Nb4In5Sn3 (Amm2); r²SCAN; volume 24.4 A^3/atom